Simulation summary

Formula & Symmetry & Case & Method & Remark & Result \\
\hline
GaN (gallium nitride) & - & -2% (10-10) biaxial strain & TM & - & strain-induced change in total energy 12.84 meV atom⁻¹; average in-plane stress (σ_xx + σ_yy)/2 (tensile > 0) -8.438 GPa \\
LiBaScAs2 & I-4m2 & - & LDA & - & calculated VBM–CBM gap 0.46 eV \\
Fe8Si & I4/mmm & (101) surface, 9.3 Å film & r2SCAN & - & net spin moment 2.34 μB/atom \\
Sc2Ga9Al & P4/mmm & - & r2SCAN & - & L* value 91; a* -1; CIELAB b* 1; C*_ab 1 \\
CaF2 & Fm-3m & La on Ca's site next to a vacancy of Ca & HSE06 & - & association energy (La_Ca¹⁺ + V_Ca¹⁻ → (La_Ca-V_Ca)⁰, energy released on pairing) 0.80 eV; association energy (La_Ca¹⁺ + V_Ca²⁻ → (La_Ca-V_Ca)¹⁻, energy released on pairing) 1.17 eV \\
ordered Zr0.5Ti0.5Te2 & C2/m & - & r2SCAN+rVV10 & - & C46 -2.8 GPa \\
CaScH5 & C2/c & - & r2SCAN shifted to the HSE06 gap & - & calculated E_onset − E_g 1.59 eV; threshold energy for direct absorption of 10 per micrometer 4.21 eV; 589 nm absorption coefficient due to k-conserving transitions 0.00 per μm; ideal solar cell efficiency for a 0.5 μm thick absorber with direct absorption only 0.7 % \\
Sc2Zn3Sn3 & Pmmm & - & r2SCAN & - & C44 20.7 GPa; C55 26.5 GPa; C66 42.2 GPa \\
Na2AgCdBr6 & P1 & - & HSE06 & - & calculated E_g (direct) 1.06 eV \\
Th2Fe3B6 & Cmmm & - & r2SCAN & - & elongation of the Wulff polyhedron 1.05; flatness of the Wulff polyhedron 1.07; fractional area of the dominant set of symmetry-equivalent faces on the Wulff polyhedron 30 %; mean specific surface energy of the Wulff polyhedron 1.997 J/m²; energy of formation of a 5 nm nanocrystal -0.225 eV/atom; sphericity (Wulff construction) 0.94 \\
CoAuF6 (-2 1 2) & P-1 & terminated by a half layer of F over a half layer of F and F, from the bulk band edges & r2SCAN+U+rVV10 & - & surface IP 9.50 eV \\
CsRbAgCl3 & P21/m & - & HSE06 & - & calculated VBM–CBM gap 4.26 eV \\
rhabdophane-type samarium phosphate & P6422 & - & r2SCAN & - & ε_∞ 2.78; ionic dielectric constant 5.19; refractive index 1.67; Δn 0.097; normal-incidence reflectance below the band gap 0.063; clamped-ion polarisability 7.99 Å³ per formula unit \\
InTeAt & P21/c & - & r2SCAN+rVV10 & - & E above hull 0.0 meV atom⁻¹; theoretical density 6.19 g/cm3; formation enthalpy with spin-orbit coupling -0.401 eV/atom \\
EuO (europium monoxide) & Fm-3m & - & HSE06 & - & calculated band gap in one spin channel 4.85 eV \\
Mg2Ge(111) with a trigonal Pr2O3(0001) overlayer & - & - & r2SCAN+rVV10 & - & work of separation W_sep 1.04 J/m²; d_min (film–substrate) 2.00 Å; interfacial dipole energy -0.15 eV \\
Ti6NiTe2 & P-62m & - & r2SCAN & - & volume-specific absorption cross-section σ_abs/V of a small sphere in H₂O (400–700 nm) 13 μm²/μm³; volume-specific absorption cross-section σ_abs/V of a small sphere in H₂O (700–1350 nm) 4.5 μm²/μm³ \\
MgTa2O5 & P2/c & - & r2SCAN & - & theoretical density 8.61 g/cm3; formation energy with respect to competing phases 16 meV atom⁻¹; cohesive energy 6.94 eV/atom \\
C10H12AgF4N2NbO3 & Cmme & - & r2SCAN+rVV10 & - & nitrogen electric field gradient (V_zz) -6.31 ×10²¹ V/m²; EFG asymmetry (N) 0.21; magnitude of the N quadrupole coupling constant 3.12 MHz; highest N NQR frequency 2.50 MHz \\
Hf0.75V0.25N & Fm-3m & configurationally random alloy & r2SCAN & - & ΔE_f -1.75 eV/atom \\
Ti2WCo9 & R3m & - & revTPSS & - & theoretical density 10.17 g/cm3; density of states at the Fermi level 0.84 per eV per atom \\
MgFe2SiP & I4mm & - & PBEsol & - & compression modulus 159 GPa \\
La2Ru2B2C & C2/m & - & r2SCAN & - & B 2p orbital occupancy per atom 2.3; boron 2p band centre (filled states only, Fermi level at zero) -2.78 eV; C 2p orbital occupancy per atom 3.0; carbon 2p band centre (filled states only, Fermi level at zero) -4.01 eV \\
C4H3BF2LiNO4 & Pnma & - & r2SCAN+rVV10 & - & average atomic basin volume of lithium from Bader analysis 3.2 Å3; average atomic basin volume of boron from Bader analysis 1.1 Å3; average atomic basin volume of carbon from Bader analysis 7.1 Å3; average atomic basin volume of oxygen from Bader analysis 16.6 Å3; average atomic basin volume of nitrogen from Bader analysis 21.0 Å3; average atomic basin volume of hydrogen from Bader analysis 6.0 Å3 \\
InAlGa6Sb8 & Fmm2 & far pair & LDA & doubtful: it includes the strain energy of another functional's geometry & defect pairing energy (negative when pairing is favourable) 0.000 eV \\
NiTiSiO5 & C2/m & - & r2SCAN+U & - & theoretical density 3.74 g/cm3; formation energy with respect to competing phases 36 meV atom⁻¹ \\
Nb4N5(001) with a ThGe(100) overlayer & - & - & r2SCAN+rVV10 & - & work of separation W_sep 1.63 J/m²; d_min (film–substrate) 2.15 Å; Φ(ThGe) − Φ(Nb4N5) 0.828 eV \\
RbLa2ThSb2Te2 & R-3m & - & r2SCAN+rVV10 & - & net spin moment 0.00 μB/atom \\
CaCrO2Br & C2/m & - & r2SCAN+U & - & hole effective mass along [010] 1.1 m₀ \\
Sc5Bi3S (0001) & P63/mcm & terminated by Sc3Bi3 over Sc2S and, on the other side, terminated by Sc2S over Sc3Bi3 & r2SCAN & - & mean specific surface energy 0.89 J/m²; mean direction-averaged surface stress (tensile positive) 0.7 N/m \\
Y7Th2C3N3F6 & P3m1 & face: (0 1 5) & r2SCAN & - & mean specific surface energy of the Wulff polyhedron 0.62 J/m²; fractional area of the dominant set of symmetry-equivalent faces on the Wulff polyhedron 60 %; flatness of the Wulff polyhedron 3.35; elongation of the Wulff polyhedron 1; sphericity (Wulff construction) 0.68; energy of formation of a 5 nm nanocrystal -2.324 eV/atom \\
defect chalcopyrite zinc gallium selenide & I-4 & Zn-site Li (LiZn), at the allowed chemical potentials that minimize its formation energy & r2SCAN with HSE06 band edges & further charges may be stable & energy of defect formation with the Fermi level at the gap centre 0.05 eV \\